At the r2SCAN+U level, Mn9Al2Si8O24(OH)8 [P-1] shows a Curie-Weiss temperature θ_CW of -46 K.
At the r2SCAN+U+rVV10 level, Rb2MoBr2F4 [I4/mmm] shows a Curie-Weiss temperature θ_CW of -0.65 K.
According to r2SCAN+U, VSb(PO4)2 [P21/m] has a Curie-Weiss temperature θ_CW of -6.9 K.
According to r2SCAN, Ca7CuPt2O12 [C2, No. 5] has a Curie-Weiss temperature θ_CW of -3.0 K.